DFT results

## intermetallic Ir4Cu3 in R3, #146, 10 GPa
r2SCAN meta-GGA results
mean atomic volume: 13 Å^3/atom

## intermetallic MnCoZn in I4mm, #107
r2SCAN meta-GGA results
magnetization: 1.48 T
Fermi-level spin polarization: -16 %

## cobalt palladium phosphide CoPdP in P4/nmm, #129, conduction-band electrons
HSE06+SOC results
S at carrier concentration 1e+18 cm⁻³ and T = 300 K: -10 μV K⁻¹
S at carrier concentration 1e+19 cm⁻³ and T = 300 K: -10 μV K⁻¹
S at carrier concentration 1e+20 cm⁻³ and T = 300 K: -10 μV K⁻¹
S at carrier concentration 1e+21 cm⁻³ and T = 300 K: -10 μV K⁻¹

## Rb2Si2O5 in C2/c, electrons
r2SCAN+SOC results
maximum power factor divided by relaxation time at 300 K: 3.1 ×10¹⁰ W/(m K² s)
maximum power factor divided by relaxation time at 900 K: 15 ×10¹⁰ W/(m K² s)

## lanthanum platinum oxide La4Pt6O19 in I23, #197
r2SCAN meta-GGA results
electron occupation of the 5d subshell per lanthanum atom: 1.0
occupied La 5d band center relative to the Fermi level: -3.46 eV
electron occupation of the 4f subshell per lanthanum atom: 0.2
occupied La 4f band center relative to the Fermi level: -2.48 eV
electron occupation of the 5d subshell per platinum atom: 7.5
occupied Pt 5d band center relative to the Fermi level: -4.16 eV

## intermetallic Ca2Au3Sn2 in C2/m, #12, neutral vacant tin site (13-fold site), calculated in a cell of 42 atoms
DFT (PBEsol) results
electronic DOS in a window of about ±0.4 eV centered on the Fermi energy: 0.335 states/eV per atom

## lanthanum iron rhodium silicide La2FeRhSi2 in P-4m2, #115
r2SCAN meta-GGA results
electric field gradient Vzz at Rh: 0.94 ×10²¹ V/m²
η of the EFG at Rh: 0.00
electric field gradient Vzz at Si: 0.42 ×10²¹ V/m²
η of the EFG at Si: 0.51

## Na1 O5 P1 Te1 in P-1, #2
r2SCAN meta-GGA results
E_hull: 0.0 meV per atom
atomisation energy per atom: 4.55 eV/atom
mass density: 4.09 g cm⁻³
SOC-corrected formation energy: -1.928 eV/atom

## H2 O5 Pa2 Rb3 in I4/mmm, #139
r2SCAN meta-GGA results
real dielectric function ε1(633 nm): 3.7
imaginary dielectric function ε2(633 nm): 0.03

## BaYFe2O5 in P4/mmm
r2SCAN+U results
electron occupation of the 2p subshell per oxygen atom: 5.1
occupied O 2p band centre relative to the VBM: -4.15 eV

## Ti12Sn3Bi in Pmmm
r2SCAN meta-GGA results
density of electronic states at εF: 0.78 per eV per atom

## intermetallic Ni6IrCu2 in C2/m, #12, Mössbauer hyperfine parameters of 193Ir
r2SCAN meta-GGA results
Ir isomer shift relative to Ir metal: 1.27 mm/s